First-principles data

* AlCHf2 MAX phase: r2SCAN cell volume V (8 atoms) 132.2 Å³
* orthorhombic Mg2Pb3S3Se2 (Imm2): r2SCAN cell volume 488.3 Å³, number of atoms in the cell 20